Simulation summary

[optB88-vdW] tetragonal Ru2AlSi (space group P4/mmm, #123) (remark: doubtful: it includes the strain energy of another functional's geometry): energy of mixing from RuAl and RuSi in the Pm-3m structure = -55.58 meV/atom